We ran MACE-MPA-0 (machine-learned potential) on monoclinic Ag₃Cd₂AsO₆ (space group C2/m, #12) and found that its conventional cell volume (Z = 2) is 357.7 Å³.